DFT-r2SCAN predicts that orthorhombic LaScO3 (space group Pnma) has a constant-volume heat capacity at 50 K of 16.0 J/(mol K), a constant-volume heat capacity at 100 K of 43.5 J/(mol K), a constant-volume heat capacity at 200 K of 83.0 J/(mol K), a constant-volume heat capacity at 298 K of 101.0 J/(mol K), a constant-volume heat capacity at 600 K of 118.0 J/(mol K) and a constant-volume heat capacity at 1000 K of 122.0 J/(mol K). r2SCAN+rVV10 predicts that Al(OH)2At·2H2O (space group C2/c) has a constant-volume heat capacity at 50 K of 37 J/(mol K), a constant-volume heat capacity at 100 K of 70 J/(mol K), a constant-volume heat capacity at 200 K of 128 J/(mol K), a constant-volume heat capacity at 298 K of 166 J/(mol K), a constant-volume heat capacity at 600 K of 216 J/(mol K) and a constant-volume heat capacity at 1000 K of 242 J/(mol K). DFT-r2SCAN gives wurtzite-stannite MnCu2SiSe4 a constant-volume heat capacity at 50 K of 66.4 J/(mol K), a constant-volume heat capacity at 100 K of 126.4 J/(mol K), a constant-volume heat capacity at 200 K of 172.0 J/(mol K), a constant-volume heat capacity at 298 K of 185.6 J/(mol K), a constant-volume heat capacity at 600 K of 196.0 J/(mol K) and a constant-volume heat capacity at 1000 K of 198.4 J/(mol K). r2SCAN+U predicts that MnBaP2O7 (space group P21/c) has a constant-volume heat capacity at 50 K of 41 J/(mol K), a constant-volume heat capacity at 100 K of 89 J/(mol K), a constant-volume heat capacity at 200 K of 148 J/(mol K), a constant-volume heat capacity at 298 K of 186 J/(mol K), a constant-volume heat capacity at 600 K of 239 J/(mol K) and a constant-volume heat capacity at 1000 K of 260 J/(mol K). r2SCAN+rVV10 predicts that IrSb3S6 (space group P21/m) has a constant-volume heat capacity at 50 K of 68 J/(mol K), a constant-volume heat capacity at 100 K of 137 J/(mol K), a constant-volume heat capacity at 200 K of 206 J/(mol K), a constant-volume heat capacity at 298 K of 228 J/(mol K), a constant-volume heat capacity at 600 K of 244 J/(mol K) and a constant-volume heat capacity at 1000 K of 247 J/(mol K). DFT-r2SCAN predicts that TaCa2Na3O6 (space group Fddd) has a constant-volume heat capacity at 50 K of 29 J/(mol K), a constant-volume heat capacity at 100 K of 98 J/(mol K), a constant-volume heat capacity at 200 K of 198 J/(mol K), a constant-volume heat capacity at 298 K of 244 J/(mol K), a constant-volume heat capacity at 600 K of 283 J/(mol K) and a constant-volume heat capacity at 1000 K of 293 J/(mol K). DFT-r2SCAN gives Al5Gd3O12 garnet a constant-volume heat capacity at 50 K of 34 J/(mol K), a constant-volume heat capacity at 100 K of 112 J/(mol K), a constant-volume heat capacity at 200 K of 260 J/(mol K), a constant-volume heat capacity at 298 K of 352 J/(mol K), a constant-volume heat capacity at 600 K of 452 J/(mol K) and a constant-volume heat capacity at 1000 K of 480 J/(mol K). r2SCAN+U predicts that CuMn2P3O12 (space group P-1) has a constant-volume heat capacity at 50 K of 41 J/(mol K), a constant-volume heat capacity at 100 K of 113 J/(mol K), a constant-volume heat capacity at 200 K of 225 J/(mol K), a constant-volume heat capacity at 298 K of 293 J/(mol K), a constant-volume heat capacity at 600 K of 389 J/(mol K) and a constant-volume heat capacity at 1000 K of 425 J/(mol K). DFT-r2SCAN gives CaNb3O8 (space group Cm) a constant-volume heat capacity at 50 K of 32 J/(mol K), a constant-volume heat capacity at 100 K of 95 J/(mol K), a constant-volume heat capacity at 200 K of 186 J/(mol K), a constant-volume heat capacity at 298 K of 233 J/(mol K), a constant-volume heat capacity at 600 K of 278 J/(mol K) and a constant-volume heat capacity at 1000 K of 292 J/(mol K). DFT-r2SCAN gives Ti3La4O12 (space group R-3) a constant-volume heat capacity at 50 K of 66 J/(mol K), a constant-volume heat capacity at 100 K of 165 J/(mol K), a constant-volume heat capacity at 200 K of 306 J/(mol K), a constant-volume heat capacity at 298 K of 376 J/(mol K), a constant-volume heat capacity at 600 K of 445 J/(mol K) and a constant-volume heat capacity at 1000 K of 464 J/(mol K). r2SCAN+U predicts that NiBF5 (space group C2/c) has a constant-volume heat capacity at 50 K of 28.7 J/(mol K), a constant-volume heat capacity at 100 K of 61.6 J/(mol K), a constant-volume heat capacity at 200 K of 102.2 J/(mol K), a constant-volume heat capacity at 298 K of 124.6 J/(mol K), a constant-volume heat capacity at 600 K of 155.4 J/(mol K) and a constant-volume heat capacity at 1000 K of 166.6 J/(mol K). r2SCAN+rVV10 gives C10H16O4S2 (space group P-1) a constant-volume heat capacity at 50 K of 70 J/(mol K), a constant-volume heat capacity at 100 K of 131 J/(mol K), a constant-volume heat capacity at 200 K of 208 J/(mol K), a constant-volume heat capacity at 298 K of 285 J/(mol K), a constant-volume heat capacity at 600 K of 477 J/(mol K) and a constant-volume heat capacity at 1000 K of 608 J/(mol K). DFT-r2SCAN predicts that PdScLiGe (space group F-43m) has a constant-volume heat capacity at 50 K of 21.6 J/(mol K), a constant-volume heat capacity at 100 K of 52.8 J/(mol K), a constant-volume heat capacity at 200 K of 80.4 J/(mol K), a constant-volume heat capacity at 298 K of 90.0 J/(mol K), a constant-volume heat capacity at 600 K of 97.2 J/(mol K) and a constant-volume heat capacity at 1000 K of 98.8 J/(mol K). r2SCAN+U predicts that FeBiO4 (space group I41md) has a constant-volume heat capacity at 50 K of 17.4 J/(mol K), a constant-volume heat capacity at 100 K of 48.6 J/(mol K), a constant-volume heat capacity at 200 K of 93.6 J/(mol K), a constant-volume heat capacity at 298 K of 117.0 J/(mol K), a constant-volume heat capacity at 600 K of 139.8 J/(mol K) and a constant-volume heat capacity at 1000 K of 145.8 J/(mol K). DFT-r2SCAN gives SnSr2O2S2 (space group C2/m) a constant-volume heat capacity at 50 K of 40.6 J/(mol K), a constant-volume heat capacity at 100 K of 89.6 J/(mol K), a constant-volume heat capacity at 200 K of 135.8 J/(mol K), a constant-volume heat capacity at 298 K of 153.3 J/(mol K), a constant-volume heat capacity at 600 K of 168.7 J/(mol K) and a constant-volume heat capacity at 1000 K of 172.2 J/(mol K). DFT-r2SCAN gives IrCuAl2 (space group Cmme) a constant-volume heat capacity at 50 K of 18.4 J/(mol K), a constant-volume heat capacity at 100 K of 48.4 J/(mol K), a constant-volume heat capacity at 200 K of 78.4 J/(mol K), a constant-volume heat capacity at 298 K of 88.8 J/(mol K), a constant-volume heat capacity at 600 K of 96.8 J/(mol K) and a constant-volume heat capacity at 1000 K of 98.8 J/(mol K).